{"compound": "orthorhombic Fe₁₁Si", "space_group": "Cmmm", "system": "pressure: 9 GPa", "method": "TM", "remark": "doubtful: the result may owe much to the strain of another method's geometry", "density of electronic states g(E) within roughly 0.4 eV on either side of the Fermi level [states/eV per atom]": 0.836, "near-EF spin polarization [%]": 10.26, "maximum atom-resolved spin moment [μ_B]": 2.354}
{"compound": "monoclinic NiMgP₂O₇", "space_group": "C2", "method": "r2SCAN+U", "modulus of rigidity (G) [GPa]": 68, "Young's modulus E [GPa]": 176}
{"compound": "a-In₂O₃–ZnO (46 mol% In₂O₃, 54 mol% ZnO)", "method": "r2SCAN+rVV10", "remark": "a learned potential made the glass", "density ρ [g/cm3]": 6.551, "elastic modulus [GPa]": 104.742, "mean cation coordination number": 5.123, "bond length averaged over all bonds [Å]": 2.112, "formation energy E_f [eV/atom]": -1.700}
{"compound": "Cu2CrS4", "space_group": "P-42m", "method": "r2SCAN+rVV10", "stiffness coefficient c11 [GPa]": 119, "stiffness coefficient c12 [GPa]": 18.1, "stiffness coefficient c13 [GPa]": 9.4, "stiffness coefficient c33 [GPa]": 34.5, "stiffness coefficient c44 [GPa]": 8.4, "stiffness coefficient c66 [GPa]": 19.9}
{"compound": "trigonal Mn₂Pr₄As₅", "space_group": "P3̄m1", "method": "r2SCAN meta-GGA", "density of states at the Fermi level [per eV per atom]": 0.27}
{"compound": "orthorhombic SnMgCa", "space_group": "Pnma", "method": "DFT-LDA", "density of electronic states g(E) within roughly 0.4 eV on either side of the Fermi level [states/eV per atom]": 0.192}
{"compound": "cubic ZrYF₆", "space_group": "Fm3̄m", "system": "+0.5% uniaxial deformation along [110]", "method": "r2SCAN meta-GGA", "lowest optical-branch frequency at the BZ center (negative for an imaginary mode) [cm^-1]": 50.10}
{"compound": "cubic WNaCs₂Cl₆", "space_group": "Fm3̄m", "method": "HSE06 hybrid DFT", "calculated smallest direct band-gap energy Eg,dir [eV]": 3.32}
{"compound": "monoclinic SnPtSb", "space_group": "P2₁/c", "method": "r2SCAN meta-GGA", "unscreened Drude plasma energy [eV]": 4.63, "smallest principal Drude plasma energy ħω_p [eV]": 3.18, "lowest plasmon energy [eV]": 15.29, "absorptance averaged over the solar spectrum in the opaque limit [%]": 45, "daylight transmission at 10 nm thickness [%]": 19, "hyperbolic bandwidth [eV]": 0.17}
{"compound": "PdIrO4", "space_group": "P2/m", "method": "r2SCAN meta-GGA", "Drude plasma frequency [eV]": 1.70, "Fermi velocity vF (rms) [×10⁵ m/s]": 2.66, "figure of merit ρ0λ [×10⁻¹⁶ Ω m²]": 50.3, "lowest Drude plasma frequency [eV]": 0.59, "ħω_p (max) [eV]": 2.22, "product of bulk resistivity and mean free path (ρ0λ) along the optimal axis [×10⁻¹⁶ Ω m²]": 32.3}
{"compound": "cubic Y2O3", "space_group": "Ia-3", "system": "Ge on Y's site next to interstitial O", "method": "HSE06 hybrid DFT", "remark": "Ge_Y–O_i(-1) is lower with its parts further apart", "metastable transition level ε(0/-) measured from the VBM [eV]": 1.67, "metastable transition level ε(0/-) measured down from the CBM [eV]": 3.99, "metastable transition level ε(-/2-) measured from the VBM [eV]": 4.28, "metastable transition level ε(-/2-) measured down from the CBM [eV]": 1.38}
{"compound": "Fe₅₈Ta₁₆B₂₆ metallic glass (at.%)", "method": "r2SCAN meta-GGA", "remark": "a learned potential made the glass", "density ρ [g/cm3]": 9.63}
{"compound": "monoclinic C₁₆H₁₀AgClN₂O₄ (010) surface", "space_group": "Pc", "system": "O-terminated, with 2 H (out of C₂H₂N₂), 2 C (out of C₂H), ClO (out of C₂H₂ClO), C₂H₂O₂, C₂H₂ (out of C₂H₂ClO), H (out of C₂H), H, AgC₂, 2 C, C₂N₂ (out of C₂H₂N₂) and CH₂ beneath, from the bulk band edges", "method": "HSE06 hybrid DFT", "CBM depth below vacuum [eV]": 4.8}
{"compound": "hexagonal Ta₂Sr₄O₉", "space_group": "P6₃/m", "system": "vanadium at the Ta position, at the allowed chemical potentials that minimize its formation energy", "method": "r2SCAN with HSE06 band edges", "remark": "further charges may be stable", "E_f(q = +1, EF = E_VBM) [eV]": -0.31, "E_f(q = -1, EF = E_VBM) [eV]": 4.89, "E_f(q = -2, EF = E_VBM) [eV]": 9.90, "E_f(q = -3, EF = E_VBM) [eV]": 15.06}
{"compound": "hexagonal Ga₃RuNi₂Zr₃", "space_group": "P6̄2m", "method": "r2SCAN meta-GGA", "calculated band-gap energy [eV]": 0.0}
{"compound": "2D heterostructure Sb₂Te₂Se/CdI₂", "method": "r2SCAN+rVV10 with HSE06 band edges", "Ec(Sb₂Te₂Se) - Ec(CdI₂) [eV]": -0.877}
{"compound": "tetragonal TiSiAs", "space_group": "P4/nmm", "method": "r2SCAN meta-GGA", "bulk modulus [GPa]": 135}
{"compound": "trigonal RhCaIO₆", "space_group": "P3̄1c", "method": "HSE06 hybrid DFT", "calculated band-gap energy [eV]": 3.4}
{"compound": "Li5Cu12Al12", "space_group": "I-43m", "method": "r2SCAN meta-GGA", "E_form [eV/atom]": -0.2}
{"compound": "Ba4InGa3", "space_group": "Pmm2", "method": "r2SCAN meta-GGA", "density of states at the Fermi level [per eV per atom]": 0.82}
{"compound": "tetragonal Al₂Ir₃V", "space_group": "P4/mmm", "method": "r2SCAN meta-GGA", "E_form [eV/atom]": -0.9}
{"compound": "cubic SiO₂ (silica)", "space_group": "I4̄3m", "system": "(100) facet, terminated by half a plane of O, with O beneath, from the bulk band edges", "method": "HSE06 hybrid DFT", "CBM depth below vacuum [eV]": 3.5, "experimental value": "SiO2 (phase not stated): surface electron affinity 0.9 eV"}
{"compound": "triclinic TiHfMg₂N₄", "space_group": "P1̄", "system": "ordered P1̄ structure", "method": "r2SCAN meta-GGA", "atomic volume [Å³/atom]": 10}
{"compound": "Hf4PtN2", "space_group": "Cmcm", "method": "r2SCAN meta-GGA", "atomic volume [Å³/atom]": 15}